When Ba₄Pd₁₁Cd₂ [R3̄m, #166] is calculated with r2SCAN, the cell volume V (hexagonal axes, Z = 3) is 1113 Å³. We ran r2SCAN on In₃GaAs₂Sb₂ [Cm, #8] and found that its cell volume V is 483.5 Å³, its number of formula units Z is 2 and its volume per atom is 30.22 Å³. We ran r2SCAN on Hf₄MoGe₃ [I4/mcm, #140] and found that its cell volume V is 572.1 Å³ and its number of formula units Z is 4. When Mg3GeO4 [Cm] is calculated with rev-vdW-DF2, the cell volume V (Z = 2) is 173.8 Å³ and the volume per atom is 10.86 Å³. When Zr₃Al₄C₆ [R3̄m, #166] is calculated with r2SCAN, the cell volume V (hexagonal axes) is 475.0 Å³ and the number of atoms in the cell is 39. When LiAs [P2₁/c, #14] is calculated with r2SCAN, the cell volume V (16 atoms) is 288.0 Å³ and the volume per atom is 18.00 Å³. We ran r²SCAN+D4 on GeTe₂ [Pc, #7] and found that its cell volume V (6 atoms) is 186.8 Å³. We ran r2SCAN on Cs₂MgGe [Cmcm, #63] and found that its cell volume V is 684.2 Å³, its number of formula units Z is 4 and its volume per atom is 42.76 Å³. We ran r2SCAN on Zr₆SnBi₂ [P6̄2m, #189] and found that its cell volume V (Z = 1) is 213.4 Å³. We ran HSE06 on BaCaO2 [P4/mmm] and found that its cell volume V is 71.81 Å³ and its number of formula units Z is 1. We ran r2SCAN on Li₂CaCrC₂H₂ [Cmcm, #63] and found that its cell volume V is 370.6 Å³ and its number of formula units Z is 4. When Cu [Fm-3m] is calculated with PBE, the cell volume V (4 atoms) is 47.91 Å³. When C₁₆H₁₆N₄O₆S₂ [P1̄, #2] is calculated with r²SCAN+rVV10, the cell volume V is 420.2 Å³, the number of atoms in the cell is 44 and the volume per atom is 9.550 Å³. We ran optB86b-vdW on NaCeP₂Se₆ [P2₁/c, #14] and found that its cell volume V (Z = 4) is 1008 Å³. We ran MACE-MPA-0 (machine-learned potential) on Hf₂Mo₃N₅ [R3̄m, #166] and found that its cell volume V (hexagonal axes, Z = 3) is 331.2 Å³. When BiHg₄S₂Cl₅ [P2₁, #4] is calculated with HSE06+D3, the cell volume V is 665.5 Å³ and the number of atoms in the cell is 24. When MnFe₂Ni [R3̄m, #166] is calculated with r2SCAN, the cell volume V (hexagonal axes) is 146.7 Å³ and the number of formula units Z is 3. When RuOsB₂ [P6̄m2, #187] is calculated with r2SCAN, the cell volume V is 40.76 Å³ and the number of formula units Z is 1. We ran PET-OMat-S (machine-learned potential) on PdNiGeSi [Pmn21] and found that its cell volume V is 115.4 Å³ and its number of formula units Z is 2. When Au7Tl2 [R-3m] is calculated with r2SCAN, the cell volume V (hexagonal axes, 54 atoms) is 1143 Å³. We ran PBEsol on ScPo [P6₃/mmc, #194] (remark: doubtful: it relaxed to a cell whose proportions differ from the given one's by over 8%) and found that its cell volume V (Z = 2) is 107.6 Å³. We ran r²SCAN+rVV10 on TaTcS4 [Pm] and found that its cell volume V is 110.0 Å³ and its number of atoms in the cell is 6. We ran HSE06 on Mg₃Lu₄Al [P4/mmm, #123] and found that its cell volume V is 200.3 Å³, its number of atoms in the cell is 8 and its volume per atom is 25.03 Å³. When NaTlCO₃ [C2/m, #12] is calculated with r2SCAN, the cell volume V (24 atoms) is 338.6 Å³.